r2SCAN meta-GGA gives α-PbF₂ a density of 8.50 g/cm³, an energy above competing phases of -196 meV/atom and a cohesive energy of 4.08 eV/atom. As measured, it has a density of 8.44 g/cm³ (orthorhombic, 298 K) and a cohesive energy of 244.2 kcal/mol (PbCl2 type).
r2SCAN meta-GGA predicts that monoclinic SrAl₄O₇ (#15) has a density of 3.25 g/cm³, an energy above competing phases of 12 meV/atom and a cohesive energy of 6.32 eV/atom. Experimentally, SrAl4O7 (β, orthorhombic, Cmme) has a density of 4.84 g/cm³ (single crystal, X-ray density, phase prepared at high pressure).
r2SCAN meta-GGA gives cubic Pd₂ZrSn (#225) (remark: elastically unstable) a density of 9.80 g/cm³.
r2SCAN meta-GGA gives CeTe (Fm-3m) a density of 6.64 g/cm³ and a cohesive energy of 4.84 eV/atom.
r2SCAN meta-GGA predicts that tetragonal CuAlSnS₄ (#91) has a density of 4.23 g/cm³, an energy above competing phases of -8 meV/atom and a cohesive energy of 3.98 eV/atom. As measured, CuAlSnS4 (α, cubic) has a density of 4.171 g/cm³ (calculated from X-ray cell).
r²SCAN+rVV10 gives orthorhombic CuB₃₁N₃₂ (#44) a density of 2.46 g/cm³ and a cohesive energy of 6.79 eV/atom.
r²SCAN+rVV10 gives amorphous Sb22Ge21As19Se38 (remark: a learned potential made the glass) a density of 5.02 g/cm³.
r²SCAN+U gives rhombohedral Ni₃MnO₆ (#146) a density of 5.85 g/cm³ and an energy above competing phases of 26 meV/atom.